Computed values

r²SCAN gives hcp Re a cell volume of 29.41 Å³ and a number of atoms in the cell of 2.

OFR2 gives Ru2V (Immm) a cell volume of 80.36 Å³, a number of formula units Z of 2 and a volume per atom of 13.39 Å³.

r²SCAN gives AgBa6Mg5 (Cmmm) a cell volume of 973.2 Å³, a number of atoms in the cell of 24 and a volume per atom of 40.55 Å³.

GGA-PBEsol predicts that Al2As5Ga2In (I-4m2) has a cell volume of 476.6 Å³ and a number of formula units Z of 2.

r²SCAN predicts that Al3B (P-6m2) has a cell volume (80 atoms) of 1075 Å³.

r2SCAN+rVV10 gives As2Se3 (C2/m) a cell volume of 483.6 Å³, a number of atoms in the cell of 20 and a volume per atom of 24.18 Å³.

r2SCAN+rVV10 predicts that NiPS4 (C2/m) has a cell volume of 455.2 Å³ and a number of atoms in the cell of 24.

r²SCAN predicts that Na5HF4 (C2/m) has a cell volume (20 atoms) of 244.8 Å³ and a volume per atom of 12.24 Å³.

SevenNet-l3i5 (machine-learned potential) predicts that IrMnTaTi (F-43m) has a cell volume of 239.4 Å³, a number of formula units Z of 4 and a volume per atom of 14.97 Å³.

GGA-PBEsol gives S2Sc4Se3 (C2/m) a cell volume of 371.2 Å³, a number of formula units Z of 2 and a volume per atom of 20.62 Å³.

r²SCAN gives Bi2GeTe4 (I-4m2) a cell volume of 470.4 Å³ and a number of formula units Z of 2.

DFT-LDA gives chalcopyrite GeMgP2 a cell volume of 343.8 Å³, a number of atoms in the cell of 16 and a volume per atom of 21.49 Å³.

GGA-PBEsol predicts that AuNi2Sn (Ama2) has a cell volume of 231.5 Å³, a number of formula units Z of 4 and a volume per atom of 14.47 Å³.

r2SCAN+D3(BJ) gives CN (Pnnm) a cell volume (8 atoms) of 48.89 Å³.

GGA-PBE gives Ca2NbO6Ti (P4/mmm) a cell volume of 124.1 Å³, a number of formula units Z of 1 and a volume per atom of 12.41 Å³.

PET-OMAD-S (machine-learned potential) predicts that Au3NbSe3Te (R3m) has a cell volume (hexagonal axes) of 672.1 Å³ and a number of atoms in the cell of 24.

MS2 predicts that B2CPt2Y (I4/mmm) has a cell volume (12 atoms) of 151.9 Å³ and a volume per atom of 12.66 Å³.

GGA-PBE gives A15 Nb3Pb a cell volume (Z = 2) of 155.8 Å³.

DFT-LDA gives CNa (I4_1/acd) a cell volume of 530.2 Å³ and a number of atoms in the cell of 32.

GGA-PBEsol gives CMo (F-43m) a cell volume (8 atoms) of 100.4 Å³ and a volume per atom of 12.54 Å³.

DFT-LDA predicts that NaAgS (Cmme) has a cell volume of 270.1 Å³ and a number of formula units Z of 4.

MACE-MPA-0 (machine-learned potential) predicts that Au2Cu2SnBi (I4mm) has a cell volume (12 atoms) of 238.6 Å³.

GGA-PBEsol gives CaCuIn2 (Cmcm) a cell volume (Z = 4) of 344.2 Å³.

GFN1-xTB (tight binding) gives spinel CdGa2O4 (Fd-3m) a cell volume (Z = 8) of 688.2 Å³.

GGA-PBEsol gives Ba6Co2NiGe3 (Cm) a cell volume (Z = 2) of 808.6 Å³.

GGA-PBE gives Cd3Mg3S5Se (P31m) a cell volume (Z = 1) of 301.6 Å³.

r²SCAN gives Hf3IrCu2Al3 (P-62m) a cell volume (Z = 1) of 148.0 Å³.

r2SCAN+rVV10 predicts that CuPtTe4 (P2/m) has a cell volume of 145.6 Å³ and a number of formula units Z of 1.

r2SCAN+rVV10 gives ZrTiWTe6 (P-31m) a cell volume of 501.7 Å³, a number of atoms in the cell of 18 and a volume per atom of 27.87 Å³.

PBE0 gives cubic perovskite BaSiO3 (Pm-3m) a cell volume of 53.80 Å³ and a number of formula units Z of 1.

r2SCAN+rVV10 gives chloromagnesite (Cl2Mg) a cell volume (hexagonal axes) of 199.2 Å³ and a number of atoms in the cell of 9.

HSE predicts that In2LiSbTe2 (I-4m2) has a cell volume of 405.1 Å³ and a number of formula units Z of 2.